DFT results

Calculations on Au$_{3}$VTe$_{4}$ in P$\bar{4}$3m with r2SCAN+rVV10 yield an E$_{form}$ of -0.1 eV atom⁻¹.

Calculations on SrY$_{2}$Ni$_{4}$Ga$_{2}$ in C2/m with r2SCAN yield a lightness in the CIE L*a*b* color space of 77, a color coordinate a* of 1, a CIELAB b* of -1 and a colour coordinate C* (CIELAB) of 2.

Calculations on CaAuGa(100) in Pnma (Ca termination above Ga) with r2SCAN yield a surface relaxation Δz of the outer Ca atoms (relative to the slab center, outward positive) of -0.23 Å.

Calculations on Mn3Fe4 in I4/mmm with r2SCAN (remark: the magnetic order is undecided) yield a largest local moment of 3.50 Bohr magnetons, a J$_{s}$ of 0.50 T, a Fermi-level spin polarization magnitude of 3 % and an energy advantage of parallel spin alignment over the best alternative arrangement of -91 meV per magnetic atom.

Calculations on Li$_{4}$CuNBrCl in Imm2 ((010) in-plane biaxial strain of +1%, no out-of-plane cell relaxation) with PBEsol (remark: doubtful) yield a mean high-frequency relative permittivity of 4.542 and a n$_{avg}$ (long-wavelength limit, mean over directions) of 2.131.

With r2SCAN, we obtain for YSi$_{3}$ in Cmcm a shear modulus μ of 64 GPa and an E-modulus of 156 GPa.

With r2SCAN, we obtain for CaLa2Zn in P4/mmm a lightness in the CIE L*a*b* color space of 83, a color coordinate a* of 1, a CIELAB b* of 1 and a colour coordinate C* (CIELAB) of 2.

With r2SCAN, we obtain for a neutral In vacancy in Sr3In2As4 in C2/m (27-atom cell) a mean radial shift ⟨Δr⟩ of the defect's first neighbours (negative if inward) of 0.150 Å and a maximum host-atom displacement Δr$_{max}$ of 0.186 Å.

Calculations on MgNiBN in P4/nmm with r2SCAN yield a reflectivity at 450 nm of 43 %, a reflectivity at 550 nm of 43 %, a reflectivity at 633 nm of 41 % and a reflectivity at 650 nm of 40 %.

Calculations on Sr$_{2}$ScInSe$_{5}$ in Cmc2$_{1}$ with r2SCAN+SOC yield a spin splitting of the valence band of 18 meV, a valence-band spin-splitting coefficient α of 0.36 eV Å and a conduction-band spin splitting Δ$_{c}$ of 0.00 meV.

With HSE06, we obtain for a pair made of Y-site Ca and Y-site Ca in C-type Y$_{2}$O$_{3}$ (remark: the host may rearrange around Ca_Y–Ca_Y(+1)) a (1+/0) defect level above the top of the valence band of 0.40 eV and a (1+/0) defect level below the bottom of the conduction band of 5.26 eV.

Calculations on Nb$_{3}$Co$_{2}$Si in Fd$\bar{3}$m with r2SCAN (remark: metallic, and in good metals electrons carry most of the heat) yield a bulk-to-shear modulus ratio of 3.31, a compressional wave velocity of 5.91 km s⁻¹, a speed of sound (transverse waves) of 2.74 km s⁻¹, an average sound speed v$_{avg}$ of 3.09 km s⁻¹, a characteristic Debye temperature Θ of 378 K and a minimum lattice thermal conductivity κ$_{min}$ of 1.1 W m-1 K-1.

With r2SCAN with HSE06's shift, we obtain for glassy Ta$_{0.44}$W$_{0.33}$Nb$_{0.23}$O$_{x}$ (remark: a learned potential made the glass) a calculated E$_{g}$ (Tauc) of 4.087 eV and a n at 633 nm of 1.996.

Calculations on BaLa$_{2}$Ta$_{2}$N$_{6}$ in I4/mmm with r2SCAN yield an interband absorption edge of 1.10 eV, a percentage of solar radiation absorbed by an opaque slab of 71 %, a visible light transmittance of a 10 nm film of 63 %, a spectral width of the indefinite-permittivity range of 0.00 eV and an absorptive part ε$_{2}$ of the interband dielectric function averaged from 800 to 2500 nm of 1.5.

Calculations on Ca$_{4}$PdAg in C2/c with r2SCAN yield a lightness in the CIE L*a*b* color space of 88, a color coordinate a* of -5, a CIELAB b* of 16 and a colour coordinate C* (CIELAB) of 16.

Calculations on SrMg2Au2 in I4/mmm with r2SCAN yield a lightness in the CIE L*a*b* color space of 89, a color coordinate a* of -3, a CIELAB b* of 2 and a colour coordinate C* (CIELAB) of 4.

Calculations on Sr4GeN4 in P21/c (at 600 K) with r2SCAN yield a 50% thermal conductivity accumulation frequency at 100 nm grain size of 44 cm^-1 and a 90% thermal conductivity accumulation frequency at 100 nm grain size of 160 cm^-1.

Calculations on holes in the valence band of ordered Ba$_{0.5}$Ca$_{0.5}$As in P$\bar{6}$2m with HSE06+SOC yield a maximum power factor divided by relaxation time at room temperature with a Seebeck coefficient magnitude of at least 100 μV/K of 3.2 ×10¹⁰ W/(m K² s) and a maximum power factor divided by relaxation time at 600 K with a Seebeck coefficient magnitude of at least 100 μV/K of 12 ×10¹⁰ W/(m K² s).

With rVV10, we obtain for PSeCl in P2$_{1}$/m a mean atomic volume of 23 Å3/atom.

Calculations on La$_{2}$HfRh$_{4}$Ge$_{3}$ in P$\bar{4}$m2 ((100) biaxial strain, ε = -1%) with r2SCAN yield a mean atomic volume of 19 Å3/atom.

With optB86b-vdW, we obtain for AgBi in Pmma a crystal density of 10.72 g/cm3, a signed distance to the hull of all other phases (positive above) of 64 meV atom⁻¹ and a density of states at the Fermi level of 0.38 per eV per atom.

With r2SCAN, we obtain for SrAu$_{2}$Ga$_{5}$ in C2/m a DOS(E$_{F}$) (with SOC) of 0.27 per eV per atom.

Calculations on glassy Si-Al-O-N (cation ratio Si:Al = 92:8, N/(N+O) = 0.33) with r2SCAN (remark: a learned potential made the glass) yield a ΔE$_{form}$ of -2.191 eV atom⁻¹.

Calculations on NiCuAsO in P4/nmm (on the lattice of PdCuAsO) with r2SCAN (remark: doubtful) yield an electronic DOS in a window of about ±0.2 eV centered on the Fermi energy of 0.518 states/eV per atom.